DFT results

We ran r2SCAN on CuTaN2 (copper tantalum nitride) (No. 141) and found that its unit cell volume (16 atoms) is 175.5 Å³ and its volume per atom is 10.97 Å³.

We ran r²SCAN+rVV10 on TcC3O3Cl (No. 217) and found that its unit-cell volume is 1034 Å³, its number of atoms in the cell is 64 and its volume per atom is 16.16 Å³.

We ran PBEsol on TaTiMo2 (No. 35) and found that its volume of the conventional unit cell (8 atoms) is 128.2 Å³ and its volume per atom is 16.03 Å³.

We ran r2SCAN on Ta2Ni2Au (No. 127) and found that its volume of the conventional unit cell is 146.7 Å³ and its number of atoms in the cell is 10.

When Ni3GeSe4 (No. 7) is calculated with MACE-MPA-0 (machine-learned potential), the volume of the unit cell is 316.7 Å³ and the number of formula units Z is 2.

We ran r²SCAN+D3(BJ) on NbTeSe (No. 164) and found that its volume of the conventional unit cell (12 atoms) is 293.4 Å³.

We ran r²SCAN+rVV10 on HfNi6Al (No. 187) and found that its cell volume V is 93.85 Å³ and its number of atoms in the cell is 8.

We ran r²SCAN0 on ErSi (Cmcm) and found that its cell volume is 165.2 Å³, its number of atoms in the cell is 8 and its volume per atom is 20.65 Å³.